Computed values

AuCoNi2Si4 [Pm] | GFN1-xTB (tight binding) (remark: doubtful: it relaxed to a cell whose proportions differ from the given one's by over 8%) | volume of the unit cell 113.8 Å³ | number of formula units Z 1
Li2MoO6Te [P2_1/c] | HSE06+D3 | volume of the unit cell (Z = 4) 464.8 Å³
IrLiSiZr [F-43m] | DFT-r2SCAN | volume of the conventional unit cell 236.4 Å³ | number of atoms in the cell 16
zinc-blende GaAs [F-43m] | MACE-MPA-0+D3(BJ) (machine-learned potential) | unit cell volume (Z = 4) 182.7 Å³
cubic perovskite O3RuSr | WC | conventional cell volume (5 atoms) 60.11 Å³ | volume per atom 12.02 Å³
P2Pd2Rb [P4/mmm] | DFT-r2SCAN | cell volume V (Z = 1) 113.8 Å³
InLi2Ni2O5 [C2/m] | DFT-r2SCAN | unit cell volume 187.2 Å³ | number of atoms in the cell 20 | volume per atom 9.360 Å³
CaInMg [Pnma] | DFT-PBE | volume of the unit cell (12 atoms) 334.2 Å³
Al2CaMg2Se6 [P1] | optPBE-vdW | unit cell volume 314.8 Å³ | number of formula units Z 1
AgFe2I8K [P-3] | r2SCAN+U+rVV10 | cell volume (12 atoms) 459.8 Å³
In2Zn [I4/mcm] | PET-OMat-S (machine-learned potential) | volume of the unit cell 278.9 Å³ | number of atoms in the cell 12
BiSnTe [P3m1] | r2SCAN+rVV10 | volume of the conventional unit cell 200.5 Å³ | number of formula units Z 2 | volume per atom 33.41 Å³
AsBa6Br3Te2 [C2/m] | r2SCAN+rVV10 | unit cell volume (Z = 2) 924.7 Å³
AuTa4 [I4/m] | DFT-r2SCAN | unit-cell volume 178.6 Å³ | number of formula units Z 2
Br5ClRb2Zr [I4mm] | PET-OMAD-S (machine-learned potential) | unit cell volume (Z = 2) 586.6 Å³
GePd2SiTa2 [Pmc2_1] | DFT-HSE06 | unit cell volume 183.3 Å³ | number of atoms in the cell 12
Tb3Cu4Si4 [Immm] | DFT-r2SCAN | cell volume V 369.4 Å³ | number of formula units Z 2
AsPd2Se [P2_1/c] | DFT-r2SCAN | cell volume V 290.7 Å³ | number of formula units Z 4
Ge2SSe3Sn2 [Pm] | r2SCAN+rVV10 | cell volume 396.8 Å³ | number of formula units Z 2
MoO8V2 [Cmm2] | CHGNet 0.3.0 (machine-learned potential) | volume of the unit cell 300.4 Å³ | number of formula units Z 2
PtTe [R-3m] | DFT-PBE | cell volume (hexagonal axes) 284.8 Å³ | number of atoms in the cell 12 | volume per atom 23.73 Å³
AuHPt2 [P3m1] | DFT-r2SCAN | unit cell volume (4 atoms) 52.04 Å³
NbPt [Cmcm] | DFT-PBE | unit-cell volume 135.0 Å³ | number of formula units Z 4 | volume per atom 16.88 Å³
BeCd3TeS3 [Amm2] | DFT-r2SCAN (remark: doubtful: two programs disagree under PBEsol) | cell volume 393.3 Å³ | number of atoms in the cell 16
Ru3RhAu4 [C222] | DFT-PBEsol | conventional cell volume 240.8 Å³ | number of atoms in the cell 16 | volume per atom 15.05 Å³
BaClPSr [P3m1] | DFT-r2SCAN | unit-cell volume (Z = 1) 146.1 Å³
Ba2Ag4InSi3 [P-4m2] | DFT-r2SCAN | volume of the conventional unit cell (Z = 1) 230.5 Å³ | volume per atom 23.05 Å³
LaTaO4 [P2/c] | DFT-r2SCAN | unit cell volume (Z = 2) 165.7 Å³ | volume per atom 13.81 Å³
MoSi4W [Cmmm] | PET-OMat-S (machine-learned potential) | unit cell volume (12 atoms) 163.5 Å³
GeSiTe8Zr2 [Pmmm] | DFT-PBEsol | volume of the conventional unit cell 372.3 Å³ | number of formula units Z 1
GaIn2LaSc2 [I4/mmm] | PET-OMat-S (machine-learned potential) | unit cell volume (24 atoms) 576.0 Å³ | volume per atom 24.00 Å³
K2Pd3Te4 [Fmmm] | DFT-r2SCAN | conventional cell volume (36 atoms) 1100 Å³